Simulation summary

We ran r²SCAN on Li2CuO2 [Immm] (remark: other calculations of this phase find no net moment) and found that its total spin moment is 1.0 μB per formula unit.
We ran r²SCAN on ErRhGa [Pnma] (remark: 4f moments left out) and found that its net magnetic moment is 0.00 μB per formula unit.
When SmCd [Pm-3m] is calculated with PBE, the total spin moment per formula unit is 6.00 μB.
When SrWO4 [P21/c] is calculated with r2SCAN+rVV10, the total spin moment is 0.00 μB/formula unit.
We ran HISS on Ce3Te4 [I-43d] and found that its net moment per formula unit is 4.00 μB.
We ran r2SCAN+rVV10 on La2SiO2 [I4/mmm] and found that its net magnetic moment is 0.00 μB per formula unit.
We ran HSE06 on Bi2Cd2O7 [Fd-3m] and found that its magnetic moment is 0.00 μB per formula unit.
When Fe6ZnSi [P2/m] is calculated with WC (remark: another spin order may be lower), the net moment per formula unit is 13.10 μB.
When K3Au3Ga [C2/m] is calculated with r²SCAN, the total magnetization is 0.00 μB per formula unit.
When Sc6Cu3Ga [P4/nmm] is calculated with r²SCAN (remark: the magnetic order is undecided), the total magnetic moment per formula unit is 1.52 μB.
When Y3Cu2Zn2P5 [R3m] is calculated with r²SCAN, the magnetic moment per formula unit is 0.00 μB.
We ran HSE06 on FePd4Co4 [C2/m] (remark: another spin order may be lower) and found that its net magnetic moment is 12.85 μB per formula unit.
When VSe2 [Pbca] is calculated with HSE06 (remark: doubtful: it relaxed to a cell whose proportions differ from the given one's by over 8%; another spin order may be lower), the net magnetic moment is 1.60 μB per formula unit.
We ran r2SCAN+rVV10 on Tl4Ce3YS8 [R-3m] and found that its total spin moment is 3.00 μB/formula unit.
We ran HSE06 on ScNiCr2O6 [R3] (remark: another spin order may be lower) and found that its magnetic moment is 3.0 μB per formula unit.
We ran PW91 on L12 Fe3Ni [Pm-3m] and found that its total magnetic moment per formula unit is 5.83 μB.
When K4GeSe4 [Pnma] is calculated with r2SCAN+rVV10, the total magnetic moment is 0.00 μB/formula unit.
When Na4P4O8N4H4·2H2O [C2/c] is calculated with r²SCAN, the total magnetic moment is 0.00 μB per formula unit.
We ran PBE+U on MgMn2O4 [Fddd] and found that its total spin moment is 0.00 μB/formula unit.
We ran r2SCAN+rVV10 on NaInMo2O8 [I-4] and found that its magnetic moment is 0.00 μB per formula unit.
When BaSr2Mn2Si4O14 [C2] is calculated with optPBE-vdW, the magnetic moment is 8.00 μB per formula unit.
When CaNb2O6 [C2/m] is calculated with r²SCAN, the magnetic moment is 0.00 μB per formula unit.
We ran r2SCAN+rVV10 on Bi3O2Cl2F3 [P-1] and found that its total spin moment is 0.00 μB per formula unit.
We ran PBEsol on MnS [Fm-3m] (remark: other calculations of this phase find no net moment) and found that its total magnetic moment per formula unit is 3.82 μB.
We ran r²SCAN on GdInO3 [P63cm] (remark: the magnetic order is undecided) and found that its magnetic moment is 2.33 μB/formula unit.
When Li2Mn3S4 [I-42m] is calculated with r²SCAN (remark: the magnetic order is undecided), the total spin moment is 0.00 μB per formula unit.
We ran r²SCAN on anti-Ruddlesden-Popper Ba4Bi2O and found that its total magnetic moment is 0.00 μB/formula unit.
When MgMn2Zn4O7 [R3m] is calculated with HSE06 (remark: not the ground state), the total magnetic moment is 10.00 μB per formula unit.
We ran PBE on BaRh2B2C [I4/mmm] and found that its magnetic moment is 0.00 μB/formula unit.
We ran r2SCAN+rVV10 on RuSF [P3m1] (remark: another spin order may be lower) and found that its total magnetic moment is 0.85 μB/formula unit.
We ran r2SCAN+rVV10 on KAgZrS3 [P2_1/m] and found that its total magnetic moment is 0.00 μB/formula unit.
We ran AM05 on CaRuO2S [P4/mmm] (remark: doubtful; another spin order may be lower) and found that its total spin moment is 0.63 μB/formula unit.